Computed values

Task: estimate the hybrid DFT (HSE06) result for a defect pair of a native N interstitial and an In-for-Ga substitution in wurtzite gallium mononitride (remark: shallow levels aren't counted).
Answer: highest stable charge state 2 e

Q: What does r2SCAN+rVV10 give for AcS2 (P21/c, monoclinic)?
A: The E_above_hull is 0.0 meV/atom, the cohesive energy is 5.53 eV atom⁻¹, the ρ is 6.37 g cm⁻³ and the ΔEf with SOC is -2.198 eV atom⁻¹.

Task: estimate the PBEsol+DMFT result for VNbO4 (110) (C2/m, monoclinic) (11.0 Å thick).
Answer: largest local d moment surviving at long times in the paramagnet 1.945 μ_B and instantaneous d-shell moment (maximum over sites) 2.148 μ_B

Q: What does PET-OMAD-S (machine-learned potential) give for PbYAgS2Se (Cmcm, orthorhombic)?
A: The lowest zone-center optical phonon frequency (negative if imaginary) is 12.79 cm⁻¹.

Task: estimate the HSE06 with spin–orbit coupling result for conduction electrons in BaAuSe3 (P21/m, monoclinic).
Answer: Seebeck coefficient α for a doping density of 1e+18/cm³ at 300 K -3 uV/K, Seebeck coefficient α for a doping density of 1e+19/cm³ at 300 K -3 uV/K, Seebeck coefficient α for a doping density of 1e+20/cm³ at 300 K -1 uV/K and Seebeck coefficient α for a doping density of 1e+21/cm³ at 300 K 3 uV/K

Task: estimate the DFT (r2SCAN) result for Na3RuO5 (P3121, trigonal).
Answer: m*_DOS (electrons) 21 mₑ, CB effective density of states at 300 K 2.5e+21 per cm³, energy separation to the next conduction band of the same spin 0.00 eV, hole effective mass mp* 28 mₑ, hole DOS effective mass 15 mₑ and 300 K effective density of valence-band states NV 1.5e+21 per cm³

Q: What does r2SCAN+rVV10 give for BaLaTe4 (C2/m, monoclinic)?
A: The occupation n_5p per Ba atom is 6.0, the band center ε_5p − EF of occupied Ba states is -12.82 eV, the occupation n_5d per La atom is 2.0, the occupation n_4f per La atom is 0.2, the band center ε_4f − EF of occupied La states is -1.09 eV and the occupation n_5s per Te atom is 1.8.

Q: What does r2SCAN+rVV10 give for manganese(II) oxide (100)/rubidium fluoride (100)?
A: The ideal work of separation is 0.39 J m⁻², the shortest interatomic distance across the interface is 2.09 angstrom and the interfacial dipole energy is 1.20 eV.